{"compound": "amorphous 61SiO2·39BaO", "method": "r²SCAN+rVV10", "remark": "a learned potential made the glass", "Cahill-Pohl minimum thermal conductivity at 300 K [W/(m K)]": 0.71, "Cahill-Pohl minimum thermal conductivity at high temperature [W/(m K)]": 0.76, "longitudinal speed of sound [km/s]": 4.17, "transverse speed of sound [km/s]": 2.24}
{"compound": "Ge4Mo3Y2", "space_group": "Pnma", "system": "Ge 3d XPS peak, reference: germanium, in space group 227", "method": "r2SCAN", "binding energy from the Fermi level [eV]": 28.72, "binding energy shift [eV]": -0.64, "initial state part of the shift [eV]": -0.39, "screening part of the shift [eV]": -0.25}
{"compound": "Zr6AlSn", "space_group": "P-6m2", "method": "r2SCAN", "interband ε2 (0.5 eV)": 80, "interband ε2 (0.75 eV)": 58, "interband ε2 (1 eV)": 52, "interband ε2 (1.25 eV)": 39, "interband ε2 (1.5 eV)": 27, "interband ε2 (2 eV)": 22}
{"compound": "NaLiSr2Th2Cu5Si5", "space_group": "R3m", "method": "r²SCAN+rVV10", "magnetic moment [μB/atom]": 0.00}